Calculated properties

According to r2SCAN+rVV10, C2H6O6Sr [P212121, No. 19] has a conduction-band effective mass along b of 5.8 m_e, an electron effective mass along a of 7.7 m_e and a c-axis electron effective mass of 8.6 m_e. At the r2SCAN+rVV10 level, Cs2LaUSe4 [P2/m] shows an effective electron mass at 6° to the a direction of 0.39 m_e, a conduction-band effective mass along b of 0.44 m_e and an effective mass of electrons at an angle of 6° to the normal of the ab plane of 0.63 m_e. At the r²SCAN level, Ag3InF6 [P21/c, No. 14] shows a conduction-band effective mass along b of 0.44 m_e, an electron effective mass at 16° from the normal to the bc plane of 0.45 m_e and an electron effective mass at 16° from the c axis of 0.49 m_e. According to r²SCAN, EuYCuSeS2 [Cmcm, No. 63] has an electron effective mass along a of 0.48 m_e, a c-axis electron effective mass of 1.2 m_e and a conduction-band effective mass along b of 1.9 m_e. At the r2SCAN+rVV10 level, Cs3Ba2NpSe6 [C2/m, No. 12] shows an electron effective mass along a of 1.6 m_e and a conduction-band effective mass along b of 26 m_e. At the r2SCAN+rVV10 level, C17H16ClN2O2P [P-1, No. 2] shows an electron effective mass at 2° from the b axis of 2.5 m_e and an electron effective mass at 8° from the normal to the bc plane of 22 m_e. According to r²SCAN, K2PbRh2O6 [C2/m, No. 12] has an effective electron mass at 3° to the a direction of 0.82 m_e, a conduction-band effective mass along b of 0.88 m_e and an effective mass of electrons at an angle of 3° to the normal of the ab plane of 0.99 m_e. At the r²SCAN level, high-pressure caesium pentaborate shows a conduction-band effective mass along b of 0.53 m_e, a c-axis electron effective mass of 0.57 m_e and an electron effective mass along a of 0.57 m_e. At the r2SCAN+rVV10 level, Sr3Er2UAs6 [C2/m, No. 12] shows a conduction-band effective mass along b of 17 m_e, an effective electron mass at 2° to the a direction of 21 m_e and an effective mass of electrons at an angle of 2° to the normal of the ab plane of 30 m_e. According to r²SCAN, BiAlO3 [P4mm, No. 99] has a me* (∥ ab) of 0.35 m_e and a c-axis electron effective mass of 0.34 m_e. According to r2SCAN+rVV10, C6H14CuN2O5 [C2/c, No. 15] has an electron effective mass along a of 12 m_e and a conduction-band effective mass along b of 20 m_e. At the r²SCAN level, Ba(OH)Br [Pnma] shows a conduction-band effective mass along b of 0.35 m_e, a c-axis electron effective mass of 0.43 m_e and an electron effective mass along a of 0.44 m_e. At the r2SCAN+rVV10 level, CsRbGa2Cl8 [R-3, No. 148] shows a me* (∥ ab) of 0.56 m_e and a c-axis electron effective mass of 0.71 m_e. According to r2SCAN+rVV10, Tl8NpS6 [R-3] has a me* (∥ ab) of 5.8 m_e and a c-axis electron effective mass of 5.1 m_e. According to r²SCAN, Y2HfO5 [C2/c, No. 15] has a conduction-band effective mass along b of 1.1 m_e, a c-axis electron effective mass of 3.1 m_e and an effective electron mass along a* of 16 m_e. According to r²SCAN, Sr2SeO5 [I4mm, No. 107] has a me* (∥ ab) of 0.57 m_e and a c-axis electron effective mass of 0.82 m_e.